Simulation summary

[r2SCAN-L] Al2ZnPtSr [I4mm]: calculated VBM–CBM gap = 0.0 eV
[HSE12s] B4P3Sb [P3m1], under uniaxial strain of +0.5% in the [1-100] direction: calculated VBM–CBM gap = 0.5 eV
[r2SCANh] VTlCs2Se4 [I-42m]: calculated VBM–CBM gap = 2.5 eV
[r2SCANh] SnS [Cmc21], -4.5% biaxial strain in the (001) plane, other dimensions held: calculated VBM–CBM gap = 1.1 eV [measured: unstrained SnS (orthorhombic, Pnma): band gap = 1.08 eV (single crystal, 300 K, indirect, optical absorption)]
[hybrid DFT (HSE06)] InRuKH6 [P312]: calculated VBM–CBM gap = 3.3 eV
[r2SCAN+U] VIrO3 [Pm]: calculated VBM–CBM gap = 0.0 eV
[r2SCAN+rVV10] ZrHfFeS5 [P4/nmm]: calculated VBM–CBM gap = 0.0 eV
[HSE03] SrLa2Au [P4mm]: calculated VBM–CBM gap = 0.0 eV
[hybrid DFT (HSE06)] C7H5O2Cl (chlorobenzoic acid) [P21]: calculated VBM–CBM gap = 3.5 eV
[DFT (r2SCAN)] Cu2RbSb2 [I4/mmm]: calculated VBM–CBM gap = 0.0 eV
[hybrid DFT (HSE06)] PaAsS4 [C2]: calculated VBM–CBM gap = 2.1 eV
[hybrid DFT (HSE06)] YCeSe3 [Cmcm]: calculated VBM–CBM gap = 1.1 eV
[r2SCAN+rVV10] Sn2La5NTe [P4/mmm]: calculated VBM–CBM gap = 0.0 eV
[HSEsol] In2Sc3Mg, slab model of the (10-10) surface, roughly 9 Å in thickness, corresponding to a {211} face of the cubic parent: calculated VBM–CBM gap = 0.0 eV
[GLLB-SC] tetragonal PbTiO3 [P4mm], -1% uniaxial strain along [100]: calculated VBM–CBM gap = 3.3 eV
[DFT (r2SCAN)] Au4Rh3Ru [C222]: calculated VBM–CBM gap = 0.0 eV